Computed values

Task: estimate the DFT (r2SCAN) result for Ba2Au4GeSi3 (P-4m2).
Answer: width of the photon-energy range with hyperbolic dispersion 0.00 eV and average interband ε₂ between 800 and 2500 nm 27

Q: What does DFT (r2SCAN) give for Al3 Ca2 Mg1 Pt2 (Cm, no. 8)?
A: The width of the photon-energy range with hyperbolic dispersion is 0.00 eV and the average interband ε₂ between 800 and 2500 nm is 34.

Q: What does r2SCAN + spin-orbit coupling give for electrons in LaIrSi-type BaPtAs (remark: The undoped crystal's own electrons and holes change the coefficient by 10 μV/K or more up to 10²¹ per cm³ at 300 K, up to 10²¹ at 600 K and up to 10²¹ at 900 K, and the second set's often at heavier doping and lower temperature too. Those values, of which some even have their sign reversed, hang on the overlap, and on giving electrons and holes the same relaxation time. r2SCAN can close a real gap. HSE06 gives these bands no gap)?
A: The peak thermoelectric power factor per relaxation time at room temperature is 3.3 ×10¹⁰ W/(m K² s), the peak thermoelectric power factor per relaxation time at 600 K is 5.2 ×10¹⁰ W/(m K² s) and the peak thermoelectric power factor per relaxation time at 900 K is 5.5 ×10¹⁰ W/(m K² s).

Q: What does DFT (r2SCAN) give for the Sb/CdSe(0001) interface?
A: The interface energy is 0.38 J/m2.

Task: estimate the r2SCAN+rVV10 result for S1 Se3 Sn2 (Pm, no. 6) (300 K).
Answer: κ-weighted median phonon group velocity for transport along the least conductive direction 1.2 km/s and median relaxation time of heat-carrying phonons along the lowest-κ direction 73 ps

Q: What does DFT (r2SCAN) give for Nb3 Ta4 Zn1 (P4/mmm, no. 123)?
A: The n(Ta 5d) per atom summed over filled states is 4.1, the mean energy of the filled tantalum 5d states measured from the Fermi level is -1.74 eV, the n(Nb 4d) per atom summed over filled states is 4.3, the mean energy of the filled niobium 4d states measured from the Fermi level is -1.75 eV, the n(Zn 3d) per atom summed over filled states is 9.9 and the mean energy of the filled zinc 3d states measured from the Fermi level is -7.24 eV.

Q: What does DFT (r2SCAN) give for SrNb2O4 (Pbcm)?
A: The elastic shear modulus is 80 GPa and the Young's modulus is 207 GPa.

Q: What does hybrid DFT (HSE06) give for Ba3 Mg4 Sr1 (Im-3m, no. 229)?
A: The calculated bandgap is 0.0 eV.